Calculated properties

With r2SCAN meta-GGA, we obtain for Fe3B2 (P4/mbm, no. 127) a maximum phonon wavenumber of 739 cm⁻¹, an average phonon frequency ⟨ω⟩ of 364 cm⁻¹, a ΘD from the first moment of the phonon DOS of 698 K, a widest gap in the phonon density of states of 151 cm⁻¹, a ZPE of 67.6 meV per atom and a constant-volume specific heat capacity at 298 K of 0.505 J/(g K). Calculations on Ca3NbO6 (P21/c) with r2SCAN meta-GGA (remark: has imaginary modes; may be too low, without LO-TO splitting) yield a maximum phonon wavenumber of 724 cm⁻¹.